Simulation summary

monoclinic Tm2Mo2C3 (C2/m, No. 12) by r²SCAN → ħω_p (intraband, unscreened) 2.72 eV, lowest principal unscreened plasma frequency 2.07 eV, lowest plasmon frequency 17.80 eV, solar absorptance of an opaque sample 51 %, luminous transmittance T_lum for a 10 nm thin film 31 %, width of the photon-energy range with hyperbolic dispersion 0.00 eV
tetragonal YAsS (I4/mmm, No. 139) by r²SCAN → ħω_p (intraband, unscreened) 5.69 eV, lowest principal unscreened plasma frequency 0.29 eV, lowest plasmon frequency 18.01 eV, −ε_1/ε_2 at 633 nm 0.46, solar absorptance of an opaque sample 45 %
orthorhombic Ca3Ag2Au9 (Immm, No. 71) by r²SCAN → ħω_p (intraband, unscreened) 4.30 eV, lowest principal unscreened plasma frequency 3.69 eV, lowest plasmon frequency 7.80 eV, −ε_1/ε_2 at 633 nm 0.92, solar absorptance of an opaque sample 33 %, luminous transmittance T_lum for a 10 nm thin film 40 %
tetragonal Hf4ZrCu (P4/mmm, No. 123) by r²SCAN → ħω_p (intraband, unscreened) 3.71 eV, lowest principal unscreened plasma frequency 3.03 eV, lowest plasmon frequency 16.62 eV, −ε_1/ε_2 at 633 nm 0.43, solar absorptance of an opaque sample 39 %, luminous transmittance T_lum for a 10 nm thin film 28 %
monoclinic ZnIn4Ga3 (C2/m, No. 12) by r²SCAN → ħω_p (intraband, unscreened) 7.77 eV, lowest principal unscreened plasma frequency 6.73 eV, lowest plasmon frequency 12.00 eV, −ε_1/ε_2 at 633 nm 1.6, solar absorptance of an opaque sample 13 %, luminous transmittance T_lum for a 10 nm thin film 10 %
orthorhombic MgRhGa2 (Cmcm, No. 63) by r²SCAN → ħω_p (intraband, unscreened) 5.05 eV, lowest principal unscreened plasma frequency 3.60 eV, lowest plasmon frequency 15.79 eV, solar absorptance of an opaque sample 43 %, luminous transmittance T_lum for a 10 nm thin film 27 %, width of the photon-energy range with hyperbolic dispersion 0.00 eV
Ni6IrZn (P4/mmm) by r²SCAN → ħω_p (intraband, unscreened) 5.39 eV, lowest principal unscreened plasma frequency 4.98 eV, −ε_1/ε_2 at 633 nm 0.53, solar absorptance of an opaque sample 29 %, luminous transmittance T_lum for a 10 nm thin film 18 %, width of the photon-energy range with hyperbolic dispersion 0.00 eV
monoclinic Sc6PdP2S3 (C2/m, No. 12) by r²SCAN → ħω_p (intraband, unscreened) 2.72 eV, lowest principal unscreened plasma frequency 2.12 eV, lowest plasmon frequency 17.63 eV, solar absorptance of an opaque sample 53 %, luminous transmittance T_lum for a 10 nm thin film 51 %, width of the photon-energy range with hyperbolic dispersion 0.00 eV
Zr6P2S (C2/m) by r²SCAN → ħω_p (intraband, unscreened) 2.86 eV, lowest principal unscreened plasma frequency 2.60 eV, lowest plasmon frequency 18.47 eV, solar absorptance of an opaque sample 45 %, luminous transmittance T_lum for a 10 nm thin film 25 %, width of the photon-energy range with hyperbolic dispersion 0.00 eV
cubic Sc6In2C (Fm-3m, No. 225) by r²SCAN → ħω_p (intraband, unscreened) 2.13 eV, lowest plasmon frequency 13.67 eV, −ε_1/ε_2 at 633 nm 0.11, solar absorptance of an opaque sample 51 %, luminous transmittance T_lum for a 10 nm thin film 34 %, mean imaginary part of the interband dielectric function from 800 to 2500 nm 23
cubic Sc2RuAu (Fm-3m, No. 225) by r²SCAN → ħω_p (intraband, unscreened) 5.78 eV, lowest plasmon frequency 12.30 eV, −ε_1/ε_2 at 633 nm 0.21, solar absorptance of an opaque sample 39 %, luminous transmittance T_lum for a 10 nm thin film 38 %, mean imaginary part of the interband dielectric function from 800 to 2500 nm 32
NiPdPt2 (R-3m) by r²SCAN → ħω_p (intraband, unscreened) 6.93 eV, lowest principal unscreened plasma frequency 4.46 eV, −ε_1/ε_2 at 633 nm 0.70, solar absorptance of an opaque sample 25 %, luminous transmittance T_lum for a 10 nm thin film 20 %, width of the photon-energy range with hyperbolic dispersion 0.00 eV
monoclinic Y8C3O2 (C2/m, No. 12) by r²SCAN → ħω_p (intraband, unscreened) 2.60 eV, lowest principal unscreened plasma frequency 2.07 eV, lowest plasmon frequency 13.26 eV, solar absorptance of an opaque sample 62 %, luminous transmittance T_lum for a 10 nm thin film 45 %, width of the photon-energy range with hyperbolic dispersion 0.00 eV
TiFeRhPt (I-4m2) by r²SCAN → ħω_p (intraband, unscreened) 4.99 eV, lowest principal unscreened plasma frequency 4.60 eV, lowest plasmon frequency 11.55 eV, solar absorptance of an opaque sample 41 %, luminous transmittance T_lum for a 10 nm thin film 12 %, width of the photon-energy range with hyperbolic dispersion 0.00 eV
Ba2Sr4As3O2 (I4/mmm) by r2SCAN+rVV10 → ħω_p (intraband, unscreened) 1.51 eV, lowest principal unscreened plasma frequency 0.42 eV, lowest plasmon frequency 0.90 eV, optical transparency window width ΔE above the plasmon 1.14 eV, solar absorptance of an opaque sample 76 %, luminous transmittance T_lum for a 10 nm thin film 85 %
cubic LaZn3Ti4O12 (Im-3, No. 204) by r2SCAN+U → ħω_p (intraband, unscreened) 1.54 eV, lowest plasmon frequency 0.96 eV, optical transparency window width ΔE above the plasmon 0.00 eV, solar absorptance of an opaque sample 83 %, luminous transmittance T_lum for a 10 nm thin film 93 %, mean imaginary part of the interband dielectric function from 800 to 2500 nm 2.4
BaCaPt2 (P-6m2) by r²SCAN → ħω_p (intraband, unscreened) 2.19 eV, lowest principal unscreened plasma frequency 1.90 eV, lowest plasmon frequency 7.40 eV, solar absorptance of an opaque sample 57 %, luminous transmittance T_lum for a 10 nm thin film 59 %, width of the photon-energy range with hyperbolic dispersion 0.00 eV
orthorhombic ZnSi2P3 (Imm2, No. 44) by r²SCAN → ħω_p (intraband, unscreened) 4.27 eV, lowest principal unscreened plasma frequency 1.15 eV, lowest plasmon frequency 17.96 eV, onset of interband transitions 1.74 eV, solar absorptance of an opaque sample 60 %, luminous transmittance T_lum for a 10 nm thin film 63 %
LaPdGa2Al (I-4m2) by r²SCAN → ħω_p (intraband, unscreened) 4.57 eV, lowest principal unscreened plasma frequency 4.44 eV, lowest plasmon frequency 13.72 eV, solar absorptance of an opaque sample 44 %, luminous transmittance T_lum for a 10 nm thin film 27 %, width of the photon-energy range with hyperbolic dispersion 0.00 eV
orthorhombic Sc2ZrNiAu2Al3 (Amm2, No. 38) by r²SCAN → ħω_p (intraband, unscreened) 3.29 eV, lowest principal unscreened plasma frequency 2.46 eV, lowest plasmon frequency 14.00 eV, −ε_1/ε_2 at 633 nm 0.01, solar absorptance of an opaque sample 43 %, luminous transmittance T_lum for a 10 nm thin film 25 %
tetragonal Ti2MnNiPd2Al2 (P-4m2, No. 115) by r²SCAN → ħω_p (intraband, unscreened) 3.54 eV, lowest principal unscreened plasma frequency 3.47 eV, lowest plasmon frequency 16.06 eV, solar absorptance of an opaque sample 47 %, luminous transmittance T_lum for a 10 nm thin film 19 %, width of the photon-energy range with hyperbolic dispersion 0.00 eV
tetragonal La2Ni2Pt5In (P4/mbm, No. 127) by r²SCAN → ħω_p (intraband, unscreened) 2.64 eV, lowest principal unscreened plasma frequency 2.48 eV, lowest plasmon frequency 12.21 eV, solar absorptance of an opaque sample 41 %, luminous transmittance T_lum for a 10 nm thin film 20 %, width of the photon-energy range with hyperbolic dispersion 0.00 eV
Fe2NiPt3 (P4/mmm) by r²SCAN → ħω_p (intraband, unscreened) 6.55 eV, lowest principal unscreened plasma frequency 5.55 eV, lowest plasmon frequency 21.74 eV, −ε_1/ε_2 at 633 nm 0.16, solar absorptance of an opaque sample 34 %, luminous transmittance T_lum for a 10 nm thin film 15 %
triclinic Mn4Al11 by r²SCAN → ħω_p (intraband, unscreened) 2.45 eV, lowest principal unscreened plasma frequency 1.89 eV, lowest plasmon frequency 17.99 eV, solar absorptance of an opaque sample 47 %, luminous transmittance T_lum for a 10 nm thin film 19 %, width of the photon-energy range with hyperbolic dispersion 0.00 eV
tetragonal Ca5Au4Zn (P4/mmm, No. 123) by r²SCAN → ħω_p (intraband, unscreened) 6.26 eV, lowest principal unscreened plasma frequency 6.04 eV, lowest plasmon frequency 10.88 eV, −ε_1/ε_2 at 633 nm 1.6, solar absorptance of an opaque sample 29 %, luminous transmittance T_lum for a 10 nm thin film 61 %
rhombohedral CaPt12B6 (R-3m, No. 166) by r²SCAN → ħω_p (intraband, unscreened) 3.33 eV, lowest principal unscreened plasma frequency 2.94 eV, solar absorptance of an opaque sample 44 %, luminous transmittance T_lum for a 10 nm thin film 26 %, width of the photon-energy range with hyperbolic dispersion 0.00 eV, mean imaginary part of the interband dielectric function from 800 to 2500 nm 36
cubic ThRh3 (Pm-3m, No. 221) by r²SCAN → ħω_p (intraband, unscreened) 5.79 eV, lowest plasmon frequency 2.61 eV, optical transparency window width ΔE above the plasmon 0.00 eV, −ε_1/ε_2 at 633 nm 0.88, solar absorptance of an opaque sample 37 %, luminous transmittance T_lum for a 10 nm thin film 38 %
orthorhombic Ru3GaAl2 (Cmmm, No. 65) by r²SCAN → ħω_p (intraband, unscreened) 7.15 eV, lowest principal unscreened plasma frequency 6.93 eV, lowest plasmon frequency 2.12 eV, optical transparency window width ΔE above the plasmon 0.00 eV, −ε_1/ε_2 at 633 nm 1.0, solar absorptance of an opaque sample 32 %
rhombohedral Mg4PdPt3 (R-3m, No. 166) by r²SCAN → ħω_p (intraband, unscreened) 6.38 eV, lowest principal unscreened plasma frequency 6.22 eV, lowest plasmon frequency 15.36 eV, −ε_1/ε_2 at 633 nm 0.83, solar absorptance of an opaque sample 26 %, luminous transmittance T_lum for a 10 nm thin film 31 %
CaYGa2 (P4/mmm) by r²SCAN → ħω_p (intraband, unscreened) 5.00 eV, lowest principal unscreened plasma frequency 4.81 eV, lowest plasmon frequency 11.59 eV, solar absorptance of an opaque sample 40 %, luminous transmittance T_lum for a 10 nm thin film 16 %, width of the photon-energy range with hyperbolic dispersion 0.00 eV
orthorhombic VRuIr2 (Ama2, No. 40) by r²SCAN → ħω_p (intraband, unscreened) 4.26 eV, lowest principal unscreened plasma frequency 3.99 eV, solar absorptance of an opaque sample 34 %, luminous transmittance T_lum for a 10 nm thin film 6 %, width of the photon-energy range with hyperbolic dispersion 0.00 eV, mean imaginary part of the interband dielectric function from 800 to 2500 nm 51
hexagonal ThFe5 (P6/mmm, No. 191) by r²SCAN → ħω_p (intraband, unscreened) 4.15 eV, lowest principal unscreened plasma frequency 4.09 eV, lowest plasmon frequency 9.76 eV, −ε_1/ε_2 at 633 nm 0.03, solar absorptance of an opaque sample 39 %, luminous transmittance T_lum for a 10 nm thin film 18 %